Computed values

r²SCAN run on La₂PtAl₆Si₄ (R-3m, #166) finished: interband ε2 at 0.5 eV = 15, interband ε2 at 0.75 eV = 21, interband ε2 at 1 eV = 19, interband ε2 at 1.25 eV = 16, interband ε2 at 1.5 eV = 16, interband ε2 at 2 eV = 21
r²SCAN run on LaPtGeSi₂ (I4mm, #107) finished: interband ε2 at 3 eV = 20, interband ε2 at 5 eV = 8.2
r²SCAN run on Ir₂HfAl (P4/mmm, #123) finished: interband ε2 at 0.5 eV = 12, interband ε2 at 0.75 eV = 11, interband ε2 at 1 eV = 7.1, interband ε2 at 1.25 eV = 7.0, interband ε2 at 1.5 eV = 8.8, interband ε2 at 2 eV = 13
r²SCAN+rVV10 run on Y₄SbAs₂P (P2/m, #10) finished: interband ε2 at 3 eV = 8.6, interband ε2 at 5 eV = 9.0